DFT results

Ga5Al3As8 (Cm) by r²SCAN → distance from arsenic to the closest atom in its first coordination shell 2.449 Å, distance from As to its farthest first-shell neighbor 2.468 Å